With r2SCAN with HSE06 band edges, we obtain for a vacant Al site (VAl) in TaAlO4 (space group C2/m, monoclinic) (remark: further charges may be stable) a luminescence band width at 300 K for capture of an electron by the defect with charge -2 of 0.75 eV.
Calculations on C14H14Cl2N4Pb (space group P2/c, monoclinic) with r2SCAN+rVV10 yield a linear pressure coefficient of Eg of -223 meV/GPa, a theoretical change in band gap per unit volumetric strain of 2.24 eV, a theoretical direct-gap volume deformation potential aV of 2.23 eV and a bulk modulus of 10.0 GPa.
Calculations on amorphous Hf75Sr19Al6 oxynitride with 28% N with r2SCAN+rVV10 (remark: a learned potential made the glass) yield an isochoric specific heat capacity from harmonic phonons at 500 K of 0.326 J/(g K) and an isochoric specific heat capacity from harmonic phonons at 600 K of 0.336 J/(g K).
With r²SCAN, we obtain for VNi2Ga on SiGe(001) an interfacial energy of 0.45 J/m2.